Computed values

RbWO(P2O7) (P2_1/c) by r2SCAN+U -> net magnetization 0.065 T
MnAl3 (P4_2/mnm) by r²SCAN -> small-sphere absorption in water over the 400–700 nm range 8.6 μm²/μm³, small-sphere absorption in water over the 700–1350 nm range 2.9 μm²/μm³
Sc11Ni4Ga9 (Cmmm) by r²SCAN -> partial DOS of Sc 3d states at E_F per eV and Sc atom 0.67, partial DOS of Ni 3d states at E_F per eV and Ni atom 0.25, partial DOS of Ga 4s states at E_F per eV and Ga atom 0.026, partial DOS of Ga 4p states at E_F per eV and Ga atom 0.24
cesium sulfide (001) [Pnma]/silicon(111) [Fd-3m], coincidence cell 3 by r2SCAN+rVV10 -> shortest film–substrate distance 2.16 angstrom
ZrPt4Au4 (I4/mmm), +0.75% [100]/[001] shear strain by r²SCAN -> average nearest-neighbour interatomic distance 2.827 angstrom, shortest Au nearest-neighbour distance 2.838 angstrom, maximum first-shell Au–neighbour separation r_max 2.897 angstrom
NbTe4Br (C2/c) by r2SCAN+rVV10 -> lattice thermal conductivity along the most conductive direction at 300 K (BTE, r2SCAN) 3.84 W m⁻¹ K⁻¹
a-GaAsSe (atomic ratio Ga:As:Se = 19:36:45) by r2SCAN with HSE06's shift (remark: a learned potential made the glass; this method failed a lab check: Tauc gap, between like materials) -> theoretical E_Tauc 1.312 eV
inverse Heusler Mn2NiSn by r²SCAN -> crystallographic density D_x 8.04 g/cm³, decomposition energy (negative if stable) 59 meV/atom, cohesive energy (E_coh) 3.71 eV/atom, N(E_F) 0.57 per eV per atom
CsV2O5 (P21/c) by r2SCAN+U -> C44 21.6 GPa, C55 17.8 GPa, C66 17.0 GPa, C15 -0.8 GPa, C25 -3.2 GPa, C35 4.4 GPa
Y5SnTe4 (I4/m) by r2SCAN+rVV10 -> mean imaginary dielectric constant ε₂ due to interband transitions at wavelengths of 800 to 2500 nm 3.0
trigonal KLiSO4 by r²SCAN -> C11 50.0 GPa, C12 38.8 GPa, C13 24.3 GPa, C33 84.4 GPa, C44 23.3 GPa, C15 6.1 GPa
NiIrGaAl (P4mm) by r²SCAN -> principal component of the electric field gradient at the nickel site -1.86 ×10²¹ V/m², electric field gradient asymmetry η at the nickel nucleus 0.00, absolute value of the nuclear quadrupole coupling constant of nickel 7.30 MHz, highest-frequency Ni NQR line 3.65 MHz, principal component of the electric field gradient at the gallium site -1.97 ×10²¹ V/m², electric field gradient asymmetry η at the gallium nucleus 0.00
BaCu2O3 (Cmmm) by HSE -> lowest Γ-point phonon frequency excluding acoustic modes (imaginary reported as negative) 108.8 cm-1
ScMg2Pt (F-43m) by r²SCAN -> Sc 3d orbital occupancy per atom 2.1, occupied Sc 3d band center relative to the Fermi level -1.80 eV, Pt 5d orbital occupancy per atom 9.2, occupied Pt 5d band center relative to the Fermi level -3.39 eV
Ba2NiIrZn6 (R-3m) by r²SCAN -> shear modulus G 27.0 GPa, E-modulus 70.9 GPa, Poisson's ratio ν 0.31, crystallographic density D_x 7.09 g/cm³, hydrostatic bulk modulus 62.7 GPa, elastic anisotropy index Aᵁ 4.3
IrPd (Pmmn) by r²SCAN -> nearest-neighbour spacing d(Ir–Ir) 2.65 angstrom, minimum Ir–Pd interatomic distance 2.67 angstrom
PdCoO2(0001) [R-3m]/aluminum(111) [Fm-3m] by r2SCAN+rVV10 -> separation work 6.11 J m⁻², shortest film–substrate distance 2.48 angstrom, V_CPD 0.429 eV
Hf2MoIr (P4/mmm) by r²SCAN -> mean imaginary dielectric constant ε₂ due to interband transitions at wavelengths of 800 to 2500 nm 36
(NH4)3Zr2(SO4)F9·2H2O (C2/m) by r2SCAN+rVV10 -> m_h* (∥ b) 12 m₀, m*_h,a 26 m₀
Ti3V2N4 (C2/m) by PBEsol+DMFT -> highest long-lived on-site d-electron moment in the paramagnetic (PM) phase 0.157 μB, largest instantaneous d-electron local moment 1.805 μB, m*/m_band 1.239
CuAu6Zn8 (R-3) by r²SCAN -> reflectance at 450 nm 60 %, reflectance at 550 nm 68 %, reflectance at 633 nm 66 %, reflectance at 650 nm 67 %
TiSHI (R3m) by r2SCAN+D3(BJ) -> average electron effective mass 1.29 m₀
a-Sn22Zn11.4In4.5O62.1 by r2SCAN+rVV10 (remark: a learned potential made the glass) -> dens. 6.435 g/cm³, E-modulus 115.904 GPa, average cation coordination number 5.382, mean nearest-neighbour bond distance 2.064 angstrom, formation energy per atom (E_form) -1.720 eV/atom
TlPbTeI (R3m) by GGA-PBEsol (remark: without LO-TO splitting) -> highest optical phonon frequency at Γ 108 cm-1
CaWO4 (P2_1/c) by r²SCAN -> Bader volume averaged over Ca sites 12.0 Å^3, Bader volume averaged over W sites 8.7 Å^3, Bader volume averaged over O sites 14.1 Å^3
Sr3GeH2 (Cmcm) by r2SCAN+rVV10 -> mean atomic volume 25.1 Å³ per atom
K2SnCd2Te4 (C2/m) by DSH -> theoretical E_g^dir 2.088 eV
CaIn2CdCl6 (R3) by DFT-LDA -> hole effective mass (harmonic mean over directions) 2.574 m₀
CaBeGe (P-6m2), (0001) surface by r²SCAN -> work function φ 1.60 eV
P42/mnm MnO2(100) on Fm-3m NiO(100) by r2SCAN+rVV10 -> separation work 1.54 J m⁻², shortest film–substrate distance 1.94 angstrom, interface dipole potential 2.49 eV
KHgPdF6 (C2) by r2SCAN shifted to the HSE06 gap -> n(589 nm) at 17° from c 1.55, refractive index for 589 nm light polarised at an angle of 19° to the a-axis 1.64, refractive index along the b axis at 589 nm 1.66
CsCl-type TiOs, p-type carriers by r2SCAN+SOC (remark: The undoped crystal's own electrons and holes change the coefficient by 10 μV/K or more up to 10²¹ per cm³ at 300 K, up to 10²¹ at 600 K and up to 10²¹ at 900 K, and the second set's often at heavier doping and lower temperature too. Those values hang on the overlap, and on giving electrons and holes the same relaxation time. HSE06 gives these bands no gap) -> S at carrier concentration 1e+18 cm⁻³ and T = 300 K 3 uV/K, S at carrier concentration 1e+19 cm⁻³ and T = 300 K 3 uV/K, S at carrier concentration 1e+20 cm⁻³ and T = 300 K 3 uV/K, S at carrier concentration 1e+21 cm⁻³ and T = 300 K 4 uV/K